DFT results

hexagonal lanthanum(III) oxide (P-3m1), defect pair of a La-site vacancy and a Zr-for-La substitution (V_La–Zr_La); HSE06; binding energy Eb (EF = Ev + Eg/2, energy released on pairing): 0.69 eV